| compound | space group | functional | Eg (r2SCAN+SOC) [eV] |
|---|---|---|---|
| orthorhombic Ti2CaO5 | Cmcm, No. 63 | r2SCAN+SOC | 3.38 |